Simulation summary

Formula	Symmetry	System	Functional	a-axis lattice thermal conductivity of a single 100 nm grain [W/(m K)]	κL along b in a single 100 nm grain [W/(m K)]	Lattice thermal conductivity κL of an individual 100 nm crystallite along the c axis [W/(m K)]
LaAl3(BO3)4	R32, #155	at 600 K	DFT (r2SCAN)	4.6	4.6	3.8
BaGa2SiS6	P1	at 600 K	DFT (r2SCAN)	0.52	0.57	0.54